At the DFT (r2SCAN) level, the (001) facet of tetragonal LiHf<sub>4</sub>N<sub>5</sub> (lithium hafnium nitride) (space group I4/m) shows a γ<sub>surf</sub> of 1.48 J m-2.
At the DFT (r2SCAN) level, tetragonal Ca<sub>2</sub>InSn intermetallic (space group P4/mmm) shows an interband imaginary permittivity ε″ at 3 eV of 9.1 and an interband imaginary permittivity ε″ at 5 eV of 5.5.
According to DFT (r2SCAN), NbNi5Zn4 (space group P4/mmm) has a volume-normalized absorption cross section of a small nanosphere in water (400–700 nm) of 21 μm²/μm³ and a volume-normalized absorption cross section of a small nanosphere in water (700–1350 nm) of 4.6 μm²/μm³.
According to r2SCAN+U shifted to the HSE06 gap, tetragonal CoSO<sub>4</sub> (space group I-4) has a direct absorption edge (α = 1 μm⁻¹) of 5.34 eV, a computed absorption threshold measured from the band-gap energy of 0.10 eV, a direct absorption edge (α = 10 μm⁻¹) of 6.15 eV, an α<sub>direct</sub> at λ = 589 nm of 0.00 per μm and an ideal solar conversion efficiency of a 0.5 micron thick PV cell without phonon-assisted absorption of 0.0 %.